DFT results

HfCoRhCu (Pmmm, no. 47); r2SCAN; interband ε2 (0.5 eV) 20; interband ε2 (0.75 eV) 19; interband ε2 (1 eV) 18; interband ε2 (1.25 eV) 20; interband ε2 (1.5 eV) 24; interband ε2 (2 eV) 34
La8Sb4AsTe3 (R-3m); r2SCAN+rVV10; calculated band gap 0.0 eV